Computed values

Crystal, Space group, Case, Method, Remark, Result
CsPbInCl6, P312, "Au substituting for Pb, 1 in 6", DFT-HSE06, doubtful, theoretical maximum gap around the Fermi energy 1.880 eV
gadolinium osmium oxide Gd3OsO7, "Amm2, no. 38", -, DFT-r2SCAN, -, mean on-site interatomic force constant (IFC) for Gd 198 N/m; mean on-site interatomic force constant (IFC) for Os 625 N/m; mean on-site interatomic force constant (IFC) for O 187 N/m